DFT results

With r²SCAN with HSE06 band edges, we obtain for europium incorporated on the neodymium sublattice in monoclinic neodymium(III) iodate (P21/c, monoclinic) (μi fixed by the host's decomposition phases) a charge-state +2 formation energy (EF at the VB maximum) of 0.50 eV, a charge-state 0 formation energy (EF at the VB maximum) of 0.31 eV, a charge-state -1 formation energy (EF at the VB maximum) of 3.52 eV and a charge-state -2 formation energy (EF at the VB maximum) of 8.58 eV. Calculations on aluminum incorporated on the zinc sublattice in orthorhombic Zn2MgS3 (Imm2, orthorhombic) (under the most favorable growth conditions for the defect) with r²SCAN with HSE06 band edges yield a charge-state +1 formation energy (EF at the VB maximum) of -2.27 eV, a charge-state 0 formation energy (EF at the VB maximum) of 1.37 eV and a charge-state -1 formation energy (EF at the VB maximum) of 5.22 eV. With r²SCAN with HSE06 band edges, we obtain for interstitial gold in quartz (silicon dioxide) (P3221, trigonal) (under the most favorable growth conditions for the defect) (remark: further charges may be stable) a charge-state +2 formation energy (EF at the VB maximum) of -0.48 eV, a charge-state +1 formation energy (EF at the VB maximum) of 0.32 eV, a charge-state 0 formation energy (EF at the VB maximum) of 5.29 eV and a charge-state -1 formation energy (EF at the VB maximum) of 10.18 eV. With r²SCAN with HSE06 band edges, we obtain for a molybdenum antisite on the calcium site in powellite (calcium molybdenum oxide) (under the most favorable growth conditions for the defect) (remark: further charges may be stable) a charge-state +4 formation energy (EF at the VB maximum) of -6.66 eV, a charge-state +3 formation energy (EF at the VB maximum) of -5.45 eV, a charge-state +2 formation energy (EF at the VB maximum) of -3.48 eV, a charge-state +1 formation energy (EF at the VB maximum) of -0.69 eV, a charge-state 0 formation energy (EF at the VB maximum) of 3.29 eV and a charge-state -2 formation energy (EF at the VB maximum) of 12.89 eV. Calculations on barium incorporated on the strontium sublattice in palmierite-type strontium orthophosphate (3a position (0, 0, 0), optimal growth conditions for forming this defect) with r²SCAN with HSE06 band edges (remark: further charges may be stable) yield a charge-state 0 formation energy (EF at the VB maximum) of 0.39 eV. Calculations on Cl vacancy in C8H13CdCl2N5O4 (P-1) (site 2i at 0.49 0.65 0.1, in equilibrium with the phases into which the crystal would decompose) with r²SCAN+rVV10 with HSE06 band edges yield a charge-state +1 formation energy (EF at the VB maximum) of -1.13 eV, a charge-state 0 formation energy (EF at the VB maximum) of 2.06 eV and a charge-state -1 formation energy (EF at the VB maximum) of 4.69 eV. Calculations on a vacancy on the mercury sublattice in monoclinic SnHgAg2Te3S (Cm, monoclinic) (under the most favorable growth conditions for the defect) with r²SCAN+rVV10 with HSE06 band edges (remark: further charges may be stable) yield a charge-state 0 formation energy (EF at the VB maximum) of 1.18 eV, a charge-state -1 formation energy (EF at the VB maximum) of 1.50 eV and a charge-state -2 formation energy (EF at the VB maximum) of 1.65 eV. Calculations on a vacancy on the barium sublattice in triclinic Ba2P2TeO9 (P-1, triclinic) (most favourable growth environment for this defect, position 2i, (x, y, z) = (0.37, 0.81, 0.42)) with r²SCAN with HSE06 band edges yield a charge-state +2 formation energy (EF at the VB maximum) of 2.34 eV, a charge-state -1 formation energy (EF at the VB maximum) of 3.97 eV and a charge-state -2 formation energy (EF at the VB maximum) of 5.98 eV.